DFT results

r2SCAN run on LaZn₂Ge [No. 123] finished: density of electronic states at ε_F = 0.39 per eV per atom
r2SCAN run on FeCo₇ [No. 123] finished: density of electronic states at ε_F = 0.54 per eV per atom